Simulation summary

crystal & space group & functional & bulk elastic modulus [GPa] & observed \\
\hline
orthorhombic beryllium silicon nitride & Pna2$_1$ & DFT (LDA) & 239 & - \\
filled skutterudite CeFe4P12 & Im-3 & DFT-r2SCAN & 169 & bulk modulus 162 GPa (filled skutterudite, high-pressure X-ray diffraction) \\
CrCu2Pd & P4/mmm & MACE-MPA-0 (machine-learned potential) & 135 & - \\
Cu$_3$ScTe$_3$ & R-3 & DFT-r2SCAN & 52 & - \\